compound & space group & method & remark & result \\
\hline
TiTa6Mo5 & Cmmm, No. 65 & r²SCAN & - & mean Bader basin volume (Ti) 10.8 Å³; mean Bader basin volume (Ta) 16.4 Å³; mean Bader basin volume (Mo) 18.4 Å³ \\
La4GaSnO & Cmcm, No. 63 & r²SCAN & - & electrons per atom (filled shells, O 2p) 4.7; band centre from the Fermi level (filled shells, O 2p) -5.40 eV \\
amorphous In–Ga–Si–O (27.8 at.% In, 7.5 at.% Ga, 3.9 at.% Si and 60.8 at.% O) & - & r2SCAN+rVV10 & a learned potential made the glass & density 6.22 g/cm³ \\
SrCoCuGa2 & P4/mmm, No. 123 & MACE-MPA-0 (machine-learned potential) & - & formation energy -0.21 eV per atom \\